Simulation summary

| Crystal | Space group | Theory | Result |
|---|---|---|---|
| K3BiBr3Cl3 | Pc | r²SCAN with spin-orbit coupling | spin splitting at the valence edge in r2SCAN 16 meV; Rashba coefficient of the valence edge in r2SCAN 0.20 eV Å; share of the valence edge's spins on one axis in r2SCAN 100 %; overall share of the valence edge's spins on one axis in r2SCAN 92 %; spin splitting at the conduction edge in r2SCAN 1 meV |
| Sr2PtH4 | I4/mmm | r²SCAN with spin-orbit coupling | spin splitting at the valence edge in r2SCAN 0.000 meV; Rashba coefficient of the valence edge in r2SCAN 0.00 eV Å; spin splitting at the conduction edge in r2SCAN 0.000 meV; Rashba coefficient of the conduction edge in r2SCAN 0.00 eV Å; valley splitting of the valence edge in r2SCAN 0.000 meV |
| RbAg3Te2 | C2/m | r²SCAN with spin-orbit coupling | spin splitting at the valence edge in r2SCAN 0.000 meV; Rashba coefficient of the valence edge in r2SCAN 0.00 eV Å; spin splitting at the conduction edge in r2SCAN 0.000 meV; Rashba coefficient of the conduction edge in r2SCAN 0.00 eV Å; valley splitting of the valence edge in r2SCAN 0.000 meV |
| Cs2RbCoCl6 | Fm-3m | r²SCAN with spin-orbit coupling | spin splitting at the valence edge in r2SCAN 0.000 meV; Rashba coefficient of the valence edge in r2SCAN 0.00 eV Å; spin splitting at the conduction edge in r2SCAN 0.000 meV; Rashba coefficient of the conduction edge in r2SCAN 0.00 eV Å; valley splitting of the valence edge in r2SCAN 0.000 meV |